Within DFT (r2SCAN), B1 Eu3 O9 W1 (space group P63, hexagonal) is found to have a spontaneous polarisation of 34.5 μC/cm2, an upper limit of the energy barrier to polarisation reversal of 24.4 meV per atom, a polar double-well depth (upper bound) of 24.4 meV per atom, an upper bound on the ideal switching field of 14.2 MV/cm and an excess energy of the non-polar reference phase over the polar crystal of 24.4 meV per atom.
Mg1 Se7 Y4 (space group Cm, monoclinic) was studied in r2SCAN+rVV10, where its spontaneous polarisation equals 23.4 μC/cm2, its upper limit of the energy barrier to polarisation reversal equals 26.0 meV per atom, its polar double-well depth (upper bound) equals 10.0 meV per atom, its upper bound on the ideal switching field equals 29.3 MV/cm and its excess energy of the non-polar reference phase over the polar crystal equals 10.0 meV per atom.
Al1 Ba2 Bi1 Se5 (space group Cmc21, orthorhombic) was studied in r2SCAN+rVV10, where its spontaneous polarisation equals 24.1 μC/cm2, its upper limit of the energy barrier to polarisation reversal equals 177 meV per atom, its polar double-well depth (upper bound) equals 148 meV per atom, its upper bound on the ideal switching field equals 105 MV/cm and its excess energy of the non-polar reference phase over the polar crystal equals 148 meV per atom.
Mg2 O6 Te1 Zn1 (space group R3, rhombohedral) was studied in DFT (r2SCAN), where its spontaneous polarisation equals 77.2 μC/cm2, its upper limit of the energy barrier to polarisation reversal equals 104 meV per atom, its polar double-well depth (upper bound) equals 54.4 meV per atom, its upper bound on the ideal switching field equals 74.6 MV/cm and its excess energy of the non-polar reference phase over the polar crystal equals 54.4 meV per atom.
NiSnO3 (space group R3c) was studied in r2SCAN+U, where its spontaneous polarisation equals 82.5 μC/cm2, its upper limit of the energy barrier to polarisation reversal equals 213 meV per atom, its polar double-well depth (upper bound) equals 213 meV per atom, its upper bound on the ideal switching field equals 51.7 MV/cm and its excess energy of the non-polar reference phase over the polar crystal equals 213 meV per atom.